Computed values

[PET-OMat-S (machine-learned potential)] orthorhombic W3Mn [Cmmm, orthorhombic]: unit cell volume = 120.3 Å³, number of formula units Z = 2
[r2SCAN+rVV10] orthorhombic RaLaAgTe3 [Cmcm, orthorhombic]: cell volume (24 atoms) = 844.6 Å³
[rMS-RPBEl] hexagonal Ta2Co3Si [P63/mmc, hexagonal]: cell volume V (12 atoms) = 149.9 Å³, volume per atom = 12.49 Å³
[DFT (PBE)] tetragonal Pb2TiSnO6 [I4mm, tetragonal]: unit-cell volume = 298.1 Å³, number of atoms in the cell = 20